We ran r2SCAN on RhRuNbO6 (rhodium ruthenium niobium oxide) (space group P-31c) and found that its field gradient Vzz (Nb) is -2.61 ×10²¹ V/m², its field gradient's asymmetry (Nb) is 0.00, its quadrupole coupling size (Nb) is 20.2 MHz, its highest NQR line (Nb) is 3.37 MHz, its field gradient Vzz (O) is 8.77 ×10²¹ V/m² and its field gradient's asymmetry (O) is 0.75. We ran r2SCAN+rVV10 shifted to the HSE06 gap on C7H12AgBrN2O7S (space group P-1) and found that its refractive index at long wavelengths is 1.72, its electronic permittivity is 2.98, its refractive index at 589 nm is 1.76, its birefringence at long wavelengths is 0.268, its birefringence at 589 nm is 0.298 and its Abbe number is 26. We ran r2SCAN + SOC on Nb2Co3Ir intermetallic (space group P63/mmc) and found that its orbital moments (spins along c, Co) is 0.080 μB and its orbital moments (spins along b, Co) is 0.101 μB. We ran r2SCAN on RbKAs2O6 (space group C2/c) and found that its hole mass (at 3° from the normal to the bc plane) is 3.7 m_e, its hole mass (along b) is 28 m_e and its hole mass (at 3° from c) is 35 m_e. We ran r2SCAN+rVV10 on RbHg2UCl6 (space group P-3m1) and found that its field gradient Vzz (Rb) is -4.86 ×10²¹ V/m², its field gradient's asymmetry (Rb) is 0.00, its quadrupole coupling size (Rb) is 15.7 MHz, its highest NQR line (Rb) is 7.84 MHz, its field gradient Vzz (Cl) is 4.61 ×10²¹ V/m² and its field gradient's asymmetry (Cl) is 0.18. When C16H11Cl4CsO6 (space group P-1) is calculated with r2SCAN + SOC, the r2SCAN gap with the coupling is 3.71 eV. We ran r2SCAN + SOC on SrGeSe2 (space group Pmc21) and found that its valence spin splitting is 45 meV, its conduction spin splitting is 21 meV and its conduction spin splitting coefficient α is 0.24 eV Å. When Cs2TeI6 (space group Fm-3m) is calculated with r2SCAN+rVV10, the bulk modulus is 14 GPa. When K2Cu2NpTe4 (potassium copper neptunium telluride) (space group C2/m) is calculated with r2SCAN+rVV10, the field gradient Vzz (K) is -0.58 ×10²¹ V/m², the field gradient's asymmetry (K) is 0.12, the quadrupole coupling size (K) is 0.851 MHz, the highest NQR line (K) is 0.426 MHz, the field gradient Vzz (Cu) is -1.17 ×10²¹ V/m² and the field gradient's asymmetry (Cu) is 0.78. We ran r2SCAN+U on NiAu2GaO6 (nickel gold gallium oxide) (space group C2/c) (at 300 K) and found that its lattice thermal conductivity (a) is 14 W/(m K), its lattice thermal conductivity (b) is 15 W/(m K) and its lattice thermal conductivity (c) is 7.3 W/(m K). We ran PBEsol on InAlPAs (space group P3m1) and found that its electron effective mass is 0.09 electron masses. When a film of Cd (0001) on antifluorite-type Na2O (111) is calculated with r2SCAN+rVV10 with HSE06 band edges, the electron barrier is 1.77 eV. We ran r2SCAN on the (111) surface of LaTi2Al20 (space group Fd-3m) (ending in 3 Al over TiAl3) and found that its work function is 4.36 eV. We ran HSE06 on Ba3NiOs2O9 (barium nickel osmium oxide) (space group P-3m1) and found that its theoretical least direct gap is 2.39 eV. We ran HSE06 on CrZrO4 (chromium zirconium oxide) (space group P1) and found that its theoretical band gap is 2.40 eV. We ran r2SCAN on V2CrFe intermetallic (space group P4/mmm) and found that its plasma frequency is 4.74 eV, its rms Fermi velocity is 4.47 ×10⁵ m/s, its resistivity times mean free path is 10.5 ×10⁻¹⁶ Ω m², its lowest plasma frequency is 4.68 eV, its highest plasma frequency is 4.86 eV and its resistivity times mean free path along best axis is 10.5 ×10⁻¹⁶ Ω m². We ran AM05 on AlTe (aluminum telluride) (space group Fm-3m) and found that its density of states within about 0.2 eV of the Fermi level is 0.426 states/eV per atom and its mean Fermi velocity is 10.29 10⁵ m/s. When PdPaF6 (palladium protactinium fluoride) (space group P-1) is calculated with r2SCAN+rVV10, the magnetic moment is 0.12 μB per atom. When the KTaO3–AgTaxSb1−xO3 (x = 0.75) heterointerface, (001) orientation, at the in-plane lattice constant of AgTa0.75Sb0.25O3 is calculated with a dielectric-dependent hybrid + SOC, the hole barrier from the first layer into the second is -0.634 eV, the theoretical first layer's gap is 3.835 eV and the theoretical second layer's gap is 3.490 eV. We ran LDA on InB3As4 (space group R3m) (at 10 GPa) and found that its volume is 14.7 Å³ per atom. When Ca5Al2P6 (calcium aluminum phosphide) (space group Pbam) is calculated with r2SCAN, the field gradient Vzz (Al) is 2.48 ×10²¹ V/m², the field gradient's asymmetry (Al) is 0.10, the quadrupole coupling size (Al) is 8.80 MHz and the highest NQR line (Al) is 2.63 MHz. We ran r2SCAN on Ba2FeNbO6 (barium iron niobium oxide) (space group P4/mmm) (started as P4/mmm) and found that its density of states within about 0.2 eV of the Fermi level is 0.148 states/eV per atom, its spin polarisation near the Fermi level is -55.35 % and its largest spin moment on one atom is 4.001 μB. When a vacancy on the zirconium sublattice adjacent to tungsten replacing hafnium (V_Zr–W_Hf) in ordered Hf0.5Zr0.5O2 (space group Pc) (an ordered alloy) is calculated with PBE0 (remark: the host may rearrange around W_Hf–v_Zr(+1); the host may rearrange around v_Zr(-1); v_Zr can rearrange into a lower defect; a level of W_Hf–v_Zr may be missing), the binding energy (positive if they attract) (W_Hf(+2) + v_Zr(-1) → W_Hf–v_Zr(+1)) is 0.93 eV. We ran r2SCAN on CsAgAlF6 (cesium silver aluminum fluoride) (space group Pnma) and found that its elastic constant (C11) is 70.6 GPa, its elastic constant (C12) is 22.7 GPa, its elastic constant (C13) is 32.2 GPa, its elastic constant (C22) is 101 GPa, its elastic constant (C23) is 33.2 GPa and its elastic constant (C33) is 69.1 GPa.